Simulation summary

r2SCAN+rVV10 predicts that CaSiHF7 (Cm) has a total spin moment of 0.00 μB per formula unit.

r2SCAN+D4 predicts that HfMoO4(SeO3) (P3, No. 143) has a total spin moment of 0.00 μB per formula unit.

r2SCAN meta-GGA gives Cs2SbAs2 (Fmmm, No. 69) a total spin moment of 0.00 μB per formula unit.

DFT (PBE) gives Mn3ReNi8In4 (Pm-3m, No. 221) (remark: another spin order may be lower) a total spin moment of 12.44 μB per formula unit.